Computed values

r²SCAN predicts that ScTiCu4Ga2 [P4/mmm] has a field gradient's asymmetry (Cu) of 0.85, a quadrupole coupling size (Cu) of 1.52 MHz and a highest NQR line (Cu) of 0.847 MHz.
r²SCAN predicts that Ta₂NiRh [P4mm, tetragonal] has an elastic constant (C11) of 299 GPa, an elastic constant (C12) of 218 GPa, an elastic constant (C13) of 184 GPa, an elastic constant (C33) of 331 GPa, an elastic constant (C44) of 111 GPa and an elastic constant (C66) of 128 GPa.
r2SCAN+rVV10 gives Fm-3m VN(100) on I4mm Pb2ZrTiO6(110) [perovskite (100)] a shortest distance across of 2.03 Å and an interface dipole of 0.86 eV.
HSE06+SOC predicts that electrons in C5H12CuIN2S [P-1] has a highest power factor over relaxation time (300 K) of 6.5 ×10¹⁰ W/(m K² s), a highest power factor over relaxation time (600 K) of 11 ×10¹⁰ W/(m K² s) and a highest power factor over relaxation time (900 K) of 13 ×10¹⁰ W/(m K² s).
HSE06 gives a (100)-oriented MgGa₂V₃O₈ surface [C2/m, monoclinic] (V₂O₄-terminated, with Ga beneath, from the bulk band edges) a surface ionization energy of 5.12 eV.
HISS gives cadmium carbodiimide (CdCN₂) [R3̄m, rhombohedral] a theoretical band gap of 4.26 eV.
r²SCAN gives Y₃Pt₃InSb₂ [Imm2, orthorhombic] a net magnetic moment of 0.00 μB per atom.
r2SCAN+rVV10 gives MoO2Br2 [Cc] an electron mass (along c) of 0.46 m_e and an electron mass (along b) of 1.6 m_e.